Calculated properties

r²SCAN+rVV10 predicts that amorphous Si₀.₅₄B₀.₃₁P₀.₁₅O₁.₉₂ (remark: a learned potential made the glass) has a Cahill minimum lattice thermal conductivity at 300 K of 0.96 W m⁻¹ K⁻¹, a high-temperature minimum thermal conductivity (Cahill model) of 1.1 W m⁻¹ K⁻¹, a longitudinal acoustic velocity of 5.03 km/s and a shear sound velocity of 3.02 km/s.
PBEsol+DMFT predicts that trigonal Pb₂TiS₃Se₃ (No. 156) has a largest long-lived d-shell local moment in the paramagnetic state of 0.039 μB, a largest unscreened (instantaneous) d-shell local moment of 1.424 μB and a quasiparticle mass renormalization of 1.008.